First-principles data

Compound; Space group; Case; Method; Result
Rb4Ca3Cl10; I4/mmm; -; r2SCAN+rVV10; formation enthalpy -2.6 eV/atom
Li2IrGa; F-43m; -; r2SCAN; "crystallographic density D_x 8.74 g cm⁻³; formation energy with respect to competing phases -8 meV per atom; atomization energy per atom 3.73 eV/atom; D(E_F) 0.27 per eV per atom"
tetragonal AgGaMg₂; P4/mmm; -; r2SCAN; "unscreened plasma frequency 8.21 eV; rms Fermi velocity ⟨v_F²⟩^(1/2) 12.8 ×10⁵ m/s; ρλ 9.72 ×10⁻¹⁶ Ω m²; minimum unscreened plasma frequency 8.09 eV; largest principal plasma frequency 8.27 eV; ρλ product along the best axis 9.60 ×10⁻¹⁶ Ω m²"
monoclinic Cu₂In₂MgS₅; Cm; 300 K; r2SCAN; "lattice thermal conductivity κ_L 5.6 W m⁻¹ K⁻¹; κ_L (isotopically pure) 5.6 W m⁻¹ K⁻¹; lattice thermal conductivity κ_L for 100 nm grains 2.6 W m⁻¹ K⁻¹; phonon thermal diffusivity D_ph 3.2 mm²/s; isochoric heat capacity per unit volume 1.75 MJ/(m³ K); heat-capacity-weighted anharmonic phonon linewidth as a percentage of frequency 2.9"